With r²SCAN with HSE06 band edges, we obtain for a sulfur vacancy in VCu3Te3S (R3m, no. 160) (at the chemical potential limit most favorable to the defect) a defect formation energy with E_F halfway between the VBM and CBM of 2.87 eV.

Calculations on an aluminum substitutional on gallium in α-GaPO4 (P3121, no. 152) (at the chemical potential limit most favorable to the defect) with r²SCAN with HSE06 band edges (remark: Its formation energy is below zero at every Fermi level, so either the crystal takes up this defect in bulk, or a competing phase that would limit it isn't listed) yield a defect formation energy with E_F halfway between the VBM and CBM of -0.12 eV.

Calculations on a bromine substitutional on selenium in MgEr2Se4 spinel (at the chemical potential limit most favorable to the defect) with r²SCAN+rVV10 with HSE06 band edges yield a defect formation energy with E_F halfway between the VBM and CBM of -0.47 eV.

With r²SCAN+rVV10 with HSE06 band edges, we obtain for Li on Mg's site in Rb2Mg5As4 (Cmcm) (site 4c at 0 0.01 0.25, in the growth that favours it most) (remark: further charges may be stable) a defect formation energy with E_F halfway between the VBM and CBM of 0.27 eV.

With r²SCAN+rVV10 with HSE06 band edges, we obtain for Cd on Hg's site in HgCd7Te8 (F-43m) (in the growth that favours it most) a defect formation energy with E_F halfway between the VBM and CBM of -0.02 eV.

With r²SCAN+rVV10 with HSE06 band edges, we obtain for a native sulfur interstitial in I-WCu2S4 (at the chemical potential limit most favorable to the defect) a defect formation energy with E_F halfway between the VBM and CBM of 1.51 eV.

Calculations on a native silicon interstitial in TiSiO4 (F-43m, no. 216) (at the chemical potential limit most favorable to the defect) with r²SCAN with HSE06 band edges (remark: further charges may be stable) yield a defect formation energy with E_F halfway between the VBM and CBM of 3.05 eV.

With r²SCAN with HSE06 band edges, we obtain for a chlorine substitutional on oxygen in alpha-Li3BO3 (4e site, x = 0.14, y = 0.17, z = 0.72, in the growth limit that most favours the defect) a defect formation energy with E_F halfway between the VBM and CBM of 2.42 eV.

Calculations on a sulfur substitutional on oxygen in O1-NiO2 (P-3m1, no. 164) (at the chemical potentials of the host's decomposition phases) with r²SCAN+rVV10 with HSE06 band edges yield a defect formation energy with E_F halfway between the VBM and CBM of 7.42 eV.

Calculations on a germanium-on-aluminum antisite in AlSr2GeP (P21/m, no. 11) (at the chemical potential limit most favorable to the defect) with r²SCAN+rVV10 with HSE06 band edges yield a defect formation energy with E_F halfway between the VBM and CBM of 0.88 eV.

With r²SCAN+rVV10 with HSE06 band edges, we obtain for a sulfur-on-bismuth antisite in In2Bi4S9 (P-3c1, no. 165) (Wyckoff position 4d (1/3, 2/3, 0.31), most favorable growth conditions for the defect) (remark: further charges may be stable) a defect formation energy with E_F halfway between the VBM and CBM of 1.07 eV.

Calculations on B on C's site in Cs2PtC2 (P-3m1) (in the growth that favours it most) with r²SCAN with HSE06 band edges (remark: further charges may be stable) yield a defect formation energy with E_F halfway between the VBM and CBM of 1.50 eV.